Simulation summary

According to DFT (r2SCAN), NaCuPS4 (I4/mcm) has a minimum phosphorus–sulfur bond distance d$_{min}$ of 2.05 angstrom, a minimum copper–sulfur bond distance d$_{min}$ of 2.31 angstrom and a minimum sodium–sulfur bond distance d$_{min}$ of 3.10 angstrom.